Simulation summary

According to r²SCAN+U shifted to the HSE06 gap, the bismuth cobalt oxide Bi3CoO6 (Cmc21) has a refractive index along the a axis at 589 nm of 2.52, a n (E ∥ b, λ = 589 nm) of 2.46 and a RI at 589 nm (along c) of 2.66.
At the r²SCAN shifted to the HSE06 gap + spin-orbit coupling level, BaSrCdBiAs (Cmc21) shows a refractive index along the a axis at 589 nm of 3.81, a n (E ∥ b, λ = 589 nm) of 3.92 and a RI at 589 nm (along c) of 4.13.
According to r²SCAN shifted to the HSE06 gap, Cs2Th(PO4)2 (I41/amd) has an ordinary refractive index at 589 nm of 1.68 and a RI at 589 nm (along c) of 1.69.
According to r²SCAN shifted to the HSE06 gap, the copper zinc aluminum selenide CuZn2AlSe4 (I-42m) has an ordinary refractive index at 589 nm of 2.66 and a RI at 589 nm (along c) of 2.67.
According to r²SCAN shifted to the HSE06 gap, wurtzite-kesterite Ag2ZnSiS4 has a n (E ∥ b, λ = 589 nm) of 2.45, an index of refraction at 589 nm almost perpendicular to the ab-plane of 2.48 and a 589 nm refractive index along an indicatrix axis inclined at 3° to a of 2.50.
According to r²SCAN+rVV10 shifted to the HSE06 gap, TeS (P1) has a RI (λ = 589 nm, close to the ac-plane normal) of 4.16, a 589 nm refractive index along an indicatrix axis inclined at 11° to a of 4.40 and a 589 nm refractive index for polarization 12° off the c-axis of 5.14.
According to r²SCAN+rVV10 shifted to the HSE06 gap, AgAlSiSe4 (I-4) has an ordinary refractive index at 589 nm of 2.69 and a RI at 589 nm (along c) of 2.64.
According to r²SCAN shifted to the HSE06 gap, SrIrSiO6 (P312) has an ordinary refractive index at 589 nm of 3.26 and a RI at 589 nm (along c) of 2.24.